formula; symmetry; case; functional; result
orthorhombic NO₂Y₃; Pnma, No. 62; -; r2SCAN meta-GGA; "electric field gradient (EFG) V_zz at nitrogen nuclei -0.11 ×10²¹ V/m²; η of the EFG at N 0.60; N quadrupolar coupling constant C_Q (absolute value) 0.052 MHz; highest N NQR frequency 0.047 MHz"
rhombohedral CoFe₃Sc₂; R3̄m, No. 166; -; r2SCAN meta-GGA; "μ_0M 0.91 T; degree of spin polarisation at the Fermi energy -19 %"
orthorhombic Ba₃GePd₃; Cmcm, No. 63; -; r2SCAN meta-GGA; "ε′(633 nm) -0.04; imaginary part of the dielectric constant at a wavelength of 633 nm 11"
trigonal lanthanum dioxymonocyanamide; P3̄m1, No. 164; -; r2SCAN meta-GGA; "energy above the ground-state hull 0.0 meV atom⁻¹; cohesive energy E_c 6.72 eV per atom; mass per unit volume 4.99 g/cm³"
monoclinic Ca₂GaO₆Ru; P2₁/c, No. 14; (101̄) facet, terminated by a half layer of O, with a half layer of O and O beneath, from the bulk band edges; r2SCAN meta-GGA; surface ionization potential (IP) 6.12 eV
In2TeS2; I41md; -; r²SCAN+rVV10; "electric field gradient (EFG) V_zz at indium nuclei -8.89 ×10²¹ V/m²; η of the EFG at In 0.64; In quadrupolar coupling constant C_Q (absolute value) 166 MHz; highest In NQR frequency 26.7 MHz; electric field gradient (EFG) V_zz at tellurium nuclei -56.2 ×10²¹ V/m²; η of the EFG at Te 0.20"
triclinic C₁₃H₁₄O₃; P1̄, No. 2; -; r²SCAN+rVV10; "bulk modulus divided by modulus of rigidity 2.15; speed of sound (longitudinal) 3.74 km/s; v_t 2.00 km/s; mean sound speed 2.24 km/s; Debye temperature θ_D 323 K; minimum lattice thermal conductivity 1.0 W m-1 K-1"
trigonal AlBiO₆Te; P3̄1c, No. 163; T = 600 K; r2SCAN meta-GGA; "median MFP of heat-carrying phonons 8.4 nm; median phonon group velocity (heat-carrying modes) 2.4 km/s; median phonon scattering time for heat-carrying modes 4.2 ps"